DFT results

Compound, Space group, Theory, Result
scandium(III) sulfide, C2/m, HSE06, unit cell volume (Z = 4) 424.9 Å³
SnSiO₄, P4̄2₁m, TPSS, unit cell volume 120.1 Å³; number of formula units Z 2